DFT results

monoclinic ReBa2LiN4 in No. 11, n-type carriers by r2SCAN + SOC => thermopower at 900 K for a doping level of 1e+18 cm⁻³ -622 μV K⁻¹, thermopower at 900 K for a doping level of 1e+19 cm⁻³ -424 μV K⁻¹, thermopower at 900 K for a doping level of 1e+20 cm⁻³ -230 μV K⁻¹, thermopower at 900 K for a doping level of 1e+21 cm⁻³ -69 μV K⁻¹
CaNi5Ge3 in P4/mbm, (001) surface, ending in Ge over 2 Ni by r2SCAN => work function 4.6 eV
orthorhombic ordered In0.5Ga0.5Cl2 in No. 62 by r2SCAN+rVV10 => band-gap shift per unit pressure -138 meV/GPa, calculated hydrostatic deformation potential of the gap (dE_g/dlnV) 2.08 eV, calculated slope of the minimum direct gap vs. ln(V/V_0) 1.86 eV, bulk modulus 15.1 GPa
monoclinic PdGeO4 in No. 12, hole transport by HSE06 + SOC => thermopower at 900 K for a doping level of 1e+18 cm⁻³ 843 μV K⁻¹, thermopower at 900 K for a doping level of 1e+19 cm⁻³ 645 μV K⁻¹, thermopower at 900 K for a doping level of 1e+20 cm⁻³ 447 μV K⁻¹, thermopower at 900 K for a doping level of 1e+21 cm⁻³ 254 μV K⁻¹
TiAu2Zn in Fm-3m, (111) surface, ending in half a plane of Zn over Au by r2SCAN => surface energy γ 1.3 J/m2
TaAs2(10-1) [C2/m]/PbSe(100) [Fm-3m] interface by r2SCAN+rVV10 => minimum atom–atom distance between film and substrate 2.99 Å, dipole potential step across the interface 0.36 eV
monoclinic OsLu2LiO6 in No. 14 by r2SCAN => Os-projected spin moment magnitude from a calculation with spin-orbit coupling 1.30 μ_B
WC-type RuB, -1% biaxial strain in the (10-10) plane by PBEsol => cell volume per atom 10 Å³/atom
Y3PtSn3 in C2/m by r2SCAN => N(E_F) with SOC 0.53 per eV per atom
monoclinic C8H20N6S2 in No. 9 by r2SCAN => r2SCAN band gap without spin-orbit coupling 3.72 eV
MoTeS/HfSe2 bilayer by r2SCAN+rVV10 with HSE06 band edges => conduction-band edge of MoTeS above that of HfSe2 0.0163 eV
Ag3In in I4/mmm by MS-PBEl => DOS within ~0.2 eV of E_F 0.286 states/eV per atom, mean Fermi velocity ⟨v_F⟩ 13.01 10⁵ m/s
tetragonal Rh3Sc2Ca in No. 123 by r2SCAN => wavelength of the reflectance dip 420 nm, reflectance at the local minimum of the reflection spectrum 27 %
zinc-blende ZnS, Br_i diffusion, q=+1 by r2SCAN (remark: this method missed its lab check) => migration barrier in all three dimensions 0.85 eV
hexagonal InY2RbS4 in No. 187, +2% biaxial strain in the (11-20) plane by r2SCAN => lowest optical phonon frequency at Γ (imaginary shown as negative) 28.50 1/cm, direction-averaged optical dielectric constant 5.568, mean long-wavelength refractive index 2.360
tetragonal ordered GaAs0.6Sb0.4 in No. 119 by r2SCAN => lowest optical phonon frequency at Γ (imaginary shown as negative) 50.44 1/cm, directionally averaged lattice thermal conductivity κ_L at 300 K 20.38 W/(m K), κ_L perpendicular to c at 300 K 23.25 W/(m K), average κ_L at 300 K (isotopically pure) 20.79 W/(m K)
cubic AlFe4Sc in No. 216, (111) face, Sc termination above 3 Fe and, on the other side, Fe termination above Al by r2SCAN => average surface energy 2.03 J/m2, isotropic part of the mean tensile surface stress 1.9 N/m
cubic SnRhZrNa in No. 216 by r2SCAN => cell volume per atom 18 Å³/atom
monoclinic Al2Mo3Si4 in No. 5 by PET-MAD-S 1.6 (machine-learned potential) => cell volume per atom 14 Å³/atom
Sb2TeSe2(0001) [R3m]/Cu2O(111) [Pn-3m] interface by r2SCAN+rVV10 => interface separation energy 0.78 J/m2, minimum atom–atom distance between film and substrate 2.20 Å
hexagonal Mn3Hf3Ge2Si in No. 189 by r2SCAN => ħω_p 2.13 eV, Fermi velocity v_F (rms) 2.74 ×10⁵ m/s, ρ_0λ product 34.9 ×10⁻¹⁶ Ω m², lowest plasma frequency ω_p 1.53 eV, maximum Drude plasma frequency 2.99 eV, ρ_0λ along the best axis 19.4 ×10⁻¹⁶ Ω m²
orthorhombic Ni2Hf3Si3 in No. 63 by r2SCAN => elastic constant C44 105 GPa, elastic constant C55 117 GPa, elastic constant C66 128 GPa
BaNiIrCu in R3m by r2SCAN => Cu 3d PDOS per atom integrated over occupied states 9.7, band center ε_3d − E_F of occupied Cu states -3.16 eV
amorphous Ta71Ti15Sc14 oxide by r2SCAN with HSE06's shift (remark: a learned potential made the glass) => calculated Tauc-plot optical bandgap 4.514 eV, index of refraction at 633 nm 2.170